{"formula": "As2Sb2Sc5", "sg": "Cmce, #64", "xc": "DFT (r2SCAN)", "average Bader volume of Sc [Å3]": 12.3, "average Bader volume of Sb [Å3]": 38.8, "average Bader volume of As [Å3]": 29.1}
{"formula": "Mg(N3)2·6H2O", "sg": "Fmmm, #69", "xc": "r2SCAN+rVV10", "average Bader volume of Mg [Å3]": 4.6, "average Bader volume of O [Å3]": 19.2, "average Bader volume of N [Å3]": 14.4, "average Bader volume of H [Å3]": 1.9}
{"formula": "Tl4TeCl2", "sg": "I-42d", "xc": "r2SCAN+rVV10", "average Bader volume of Tl [Å3]": 30.5, "average Bader volume of Te [Å3]": 41.0, "average Bader volume of Cl [Å3]": 29.1}
{"formula": "Tb4FeGa6Ge6", "sg": "Im-3m", "xc": "DFT (r2SCAN)", "average Bader volume of Tb [Å3]": 16.7, "average Bader volume of Fe [Å3]": 13.5, "average Bader volume of Ga [Å3]": 18.1, "average Bader volume of Ge [Å3]": 21.4}
{"formula": "MoNaO5Si", "sg": "C2/c, #15", "xc": "r2SCAN+U", "average Bader volume of Na [Å3]": 8.5, "average Bader volume of Mo [Å3]": 9.2, "average Bader volume of Si [Å3]": 2.8, "average Bader volume of O [Å3]": 15.0}
{"formula": "Cs2NiS4Ta", "sg": "Fddd, #70", "xc": "r2SCAN+rVV10", "average Bader volume of Cs [Å3]": 37.8, "average Bader volume of Ni [Å3]": 13.4, "average Bader volume of Ta [Å3]": 14.6, "average Bader volume of S [Å3]": 33.2}
{"formula": "CaGe2Zn2", "sg": "P4/nmm, #129", "xc": "DFT (r2SCAN)", "average Bader volume of Ca [Å3]": 14.5, "average Bader volume of Zn [Å3]": 16.4, "average Bader volume of Ge [Å3]": 24.1}
{"formula": "CsGd2Cu3S5", "sg": "Cmcm", "xc": "DFT (r2SCAN)", "average Bader volume of Cs [Å3]": 33.1, "average Bader volume of Gd [Å3]": 16.1, "average Bader volume of Cu [Å3]": 14.3, "average Bader volume of S [Å3]": 26.0}
{"formula": "AgAlS4Zn2", "sg": "I-42m, #121", "xc": "DFT (r2SCAN)", "average Bader volume of Ag [Å3]": 21.4, "average Bader volume of Zn [Å3]": 13.2, "average Bader volume of Al [Å3]": 5.2, "average Bader volume of S [Å3]": 27.5}
{"formula": "Cl6HgK2Mn", "sg": "P-1, #2", "xc": "r2SCAN+U+rVV10", "average Bader volume of K [Å3]": 22.2, "average Bader volume of Hg [Å3]": 19.4, "average Bader volume of Mn [Å3]": 11.0, "average Bader volume of Cl [Å3]": 30.6}
{"formula": "Sc3Co2Si4", "sg": "C2/m", "xc": "DFT (r2SCAN)", "average Bader volume of Sc [Å3]": 10.8, "average Bader volume of Co [Å3]": 14.7, "average Bader volume of Si [Å3]": 18.9}
{"formula": "Ga2La2Pd3Pt", "sg": "P3m1, #156", "xc": "DFT (r2SCAN)", "average Bader volume of La [Å3]": 21.7, "average Bader volume of Pd [Å3]": 21.2, "average Bader volume of Pt [Å3]": 24.4, "average Bader volume of Ga [Å3]": 16.7}
{"formula": "La5Sb4As", "sg": "I4/mmm", "xc": "r2SCAN+rVV10", "average Bader volume of La [Å3]": 24.2, "average Bader volume of Sb [Å3]": 44.2, "average Bader volume of As [Å3]": 39.6}
{"formula": "Bi2Li3Se6Tm", "sg": "C2/m, #12", "xc": "DFT (r2SCAN)", "average Bader volume of Li [Å3]": 4.2, "average Bader volume of Tm [Å3]": 15.3, "average Bader volume of Bi [Å3]": 22.8, "average Bader volume of Se [Å3]": 35.3}
{"formula": "Cu2HfMnS4", "sg": "I-42m, #121", "xc": "DFT (r2SCAN)", "average Bader volume of Cu [Å3]": 13.9, "average Bader volume of Mn [Å3]": 13.7, "average Bader volume of Hf [Å3]": 15.0, "average Bader volume of S [Å3]": 26.3}
{"formula": "Pd7Sr2", "sg": "R-3m, #166", "xc": "DFT (r2SCAN)", "average Bader volume of Sr [Å3]": 17.8, "average Bader volume of Pd [Å3]": 19.5}
{"formula": "C14H16CoO9", "sg": "P-1, #2", "xc": "r2SCAN+rVV10", "average Bader volume of Co [Å3]": 9.3, "average Bader volume of H [Å3]": 4.5, "average Bader volume of C [Å3]": 8.9, "average Bader volume of O [Å3]": 14.8}
{"formula": "AgBr8Cu2K3", "sg": "P-3m1, #164", "xc": "r2SCAN+U+rVV10", "average Bader volume of K [Å3]": 23.4, "average Bader volume of Ag [Å3]": 17.0, "average Bader volume of Cu [Å3]": 14.8, "average Bader volume of Br [Å3]": 38.1}
{"formula": "Al20ErV2", "sg": "Fd-3m, #227", "xc": "DFT (r2SCAN)", "average Bader volume of Er [Å3]": 16.3, "average Bader volume of V [Å3]": 15.1, "average Bader volume of Al [Å3]": 16.2}
{"formula": "RaSeS2", "sg": "P-421m", "xc": "r2SCAN+rVV10", "average Bader volume of Ra [Å3]": 28.9, "average Bader volume of Se [Å3]": 24.9, "average Bader volume of S [Å3]": 27.2}
{"formula": "Ag4AlLa", "sg": "F-43m, #216", "xc": "DFT (r2SCAN)", "average Bader volume of La [Å3]": 21.9, "average Bader volume of Ag [Å3]": 19.7, "average Bader volume of Al [Å3]": 22.4}
{"formula": "AsP3Te4Y8", "sg": "R-3m, #166", "xc": "r2SCAN+rVV10", "average Bader volume of Y [Å3]": 16.0, "average Bader volume of As [Å3]": 33.4, "average Bader volume of P [Å3]": 31.8, "average Bader volume of Te [Å3]": 39.4}
{"formula": "Al4Au4Pd5", "sg": "I4/m, #87", "xc": "DFT (r2SCAN)", "average Bader volume of Pd [Å3]": 18.3, "average Bader volume of Au [Å3]": 20.8, "average Bader volume of Al [Å3]": 6.0}
{"formula": "NiPd", "sg": "Cmcm, #63", "xc": "DFT (r2SCAN)", "average Bader volume of Pd [Å3]": 15.0}